Calculated properties

Within r2SCAN, KGaMo<sub>3</sub>O<sub>8</sub> (space group No. 186) is found to have a cell volume V (Z = 2) of 396.5 Å³. Within AM05, TaRe (space group No. 221) is found to have a cell volume V (Z = 1) of 31.70 Å³. Within PBEsol, La3Rh2In3 (space group P-62m) is found to have a cell volume V of 197.5 Å³, a number of formula units Z of 1 and a volume per atom of 24.68 Å³. ZrV3B8 (space group P6/mmm) was studied in PBEsol, where its cell volume V (12 atoms) equals 98.92 Å³ and its volume per atom equals 8.243 Å³. Al<sub>4</sub>P<sub>2</sub>AsSb (space group No. 8) was studied in MACE-MPA-0 (machine-learned potential), where its cell volume V (16 atoms) equals 371.3 Å³. HfNb<sub>5</sub> (space group No. 65) was studied in r2SCAN, where its cell volume V (Z = 2) equals 223.9 Å³ and its volume per atom equals 18.66 Å³. Ti<sub>4</sub>CN<sub>3</sub> (space group No. 65) was studied in AM05, where its cell volume V equals 151.8 Å³, its number of atoms in the cell equals 16 and its volume per atom equals 9.487 Å³. SnPbSi2P2As2 (space group Cm) was studied in PBEsol, where its cell volume V equals 622.8 Å³ and its number of formula units Z equals 4. Li<sub>8</sub>Fe<sub>7</sub>CoAs<sub>8</sub> (space group No. 115) was studied in r2SCAN, where its cell volume V (Z = 1) equals 374.2 Å³ and its volume per atom equals 15.59 Å³. CuAlN (space group No. 122) was studied in r2SCAN, where its cell volume V (24 atoms) equals 277.4 Å³. Be<sub>4</sub>SeO<sub>7</sub> (space group No. 146) was studied in PBEsol, where its cell volume V (hexagonal axes, Z = 3) equals 298.7 Å³. K<sub>5</sub>Np<sub>2</sub>F<sub>12</sub> (space group No. 2) was studied in r2SCAN+U, where its cell volume V (19 atoms) equals 346.0 Å³. Within BEEF-vdW, Cd3ZnS2Te2 (space group R3m) is found to have a cell volume V (hexagonal axes) of 719.0 Å³, a number of formula units Z of 3 and a volume per atom of 29.96 Å³. TaIr<sub>7</sub> (space group No. 225) was studied in PET-OMat-S (machine-learned potential), where its cell volume V equals 474.9 Å³ and its number of atoms in the cell equals 32. NdIr<sub>2</sub>Cd (space group No. 51) was studied in MACE-MPA-0 (machine-learned potential), where its cell volume V (8 atoms) equals 172.6 Å³ and its volume per atom equals 21.58 Å³. Within r2SCAN, MgBeHg4S6 (space group Cm) is found to have a cell volume V (Z = 2) of 553.2 Å³. Within r2SCAN, Ba<sub>4</sub>IrSe<sub>6</sub> (space group No. 167) is found to have a cell volume V (hexagonal axes) of 2013 Å³ and a number of atoms in the cell of 66. Within PBE, Co<sub>3</sub>MnO<sub>6</sub> (space group No. 146) is found to have a cell volume V (hexagonal axes) of 266.1 Å³, a number of atoms in the cell of 30 and a volume per atom of 8.870 Å³. Pt<sub>4</sub>Te (space group No. 114) was studied in r2SCAN, where its cell volume V equals 174.2 Å³ and its number of formula units Z equals 2. Ag<sub>2</sub>MgGeSeTe<sub>3</sub> (space group No. 8) was studied in PET-MAD-S 1.6 (machine-learned potential), where its cell volume V (16 atoms) equals 485.0 Å³. LuNi<sub>2</sub> Laves phase was studied in PBEsol (remark: doubtful), where its cell volume V (24 atoms) equals 337.9 Å³. AlV<sub>3</sub>O<sub>6</sub> (space group No. 146) was studied in HISS (remark: not the ground state), where its cell volume V (hexagonal axes, 30 atoms) equals 289.4 Å³ and its volume per atom equals 9.648 Å³. EuRhGe (space group No. 109) was studied in r2SCAN, where its cell volume V (12 atoms) equals 263.2 Å³ and its volume per atom equals 21.93 Å³. Within HSE06, BeCO<sub>3</sub> (space group No. 167) is found to have a cell volume V (hexagonal axes) of 213.3 Å³ and a number of formula units Z of 6.